DFT results

compound, space group, method, refractive index at 589 nm (along a), refractive index at 589 nm (along b), refractive index at 589 nm (along c)
Sr2ZnHfS5, Cmc2_1, r²SCAN shifted to the HSE06 gap, 2.68, 2.57, 2.49